Computed values

TaSn (Imm2, orthorhombic) | r2SCAN meta-GGA | computed E$_g$: 0.0 eV
LaMn$_5$Ge$_3$ (Cmcm, orthorhombic) | r2SCAN meta-GGA | volume: 18 Å^3/atom